{"formula": "2H-SiC", "sg": "P6_3mc, no. 186", "xc": "a calculation of effective masses (r2SCAN on HSE06's structure, without spin-orbit coupling)", "density-of-states mass of the electrons [mₑ]": 0.58, "density-of-states mass of the holes [mₑ]": 2.01, "mean hole mass [mₑ]": 1.22, "electron mass in the lightest direction [mₑ]": 0.26, "electron mass in the heaviest direction [mₑ]": 0.43, "distance from the electrons' edge to the other spin's [eV]": 0.00, "observed": "SiC (phase not stated): hole mass 1 m_e (mean value); SiC (α, wurtzite, P63mc): electron mass 0.6 m_e"}